Simulation summary

According to PBEsol, LaCoCu2 in R3m has a cell volume V (hexagonal axes) of 209.2 Å³ and a number of atoms in the cell of 12.
According to r2SCAN, ThTi2O6 in C2/c has a cell volume V of 438.1 Å³ and a number of atoms in the cell of 36.
At the PET-MAD-S 1.6 (machine-learned potential) level, BaSiBr6 in Fm-3m shows a conventional cell volume (32 atoms) of 1372 Å³.
At the r2SCAN level, CaNiPu2N4 in Cmcm shows a volume of the conventional unit cell (32 atoms) of 449.0 Å³ and a volume per atom of 14.03 Å³.
According to r2SCAN, AuCu3-type ScPd3 has a conventional cell volume of 63.07 Å³, a number of atoms in the cell of 4 and a volume per atom of 15.77 Å³.
According to PET-OMat-S (machine-learned potential), CaZn2P2 in P-3m1 has a unit cell volume (5 atoms) of 97.00 Å³ and a volume per atom of 19.40 Å³.
At the AM05 level, rhombohedral Sb2Te3 shows a volume of the conventional unit cell (hexagonal axes) of 504.6 Å³ and a number of atoms in the cell of 15.
According to rev-vdW-DF2, AuTlCl4 in C2/m has a cell volume of 350.4 Å³ and a number of atoms in the cell of 12.
According to PBEsol, PdAs2O6 in P-31m has a cell volume (Z = 1) of 95.84 Å³.
According to r²SCAN+rVV10, Nb3Tc2 in P4/mmm has a cell volume of 162.9 Å³ and a number of atoms in the cell of 10.
According to PBEsol, ordered Ba0.75Sr0.25 in I4/mmm has a cell volume V (8 atoms) of 457.4 Å³.
At the r2SCAN level, YMgB4 in Pbam shows a conventional cell volume (24 atoms) of 259.0 Å³.
At the PBEsol level, PtCoNi4 in Pmmm shows a cell volume (6 atoms) of 67.67 Å³ and a volume per atom of 11.28 Å³.
At the PBE level, PtIn2 in Fm-3m shows a cell volume V of 271.7 Å³ and a number of formula units Z of 4.
At the PBEsol level, Rb3TaSeTe3 in R3m shows a volume of the conventional unit cell (hexagonal axes) of 963.4 Å³ and a number of atoms in the cell of 24.
At the vdW-DF-cx level, NaIrS2 in P-3m1 shows a unit-cell volume of 72.25 Å³ and a number of formula units Z of 1.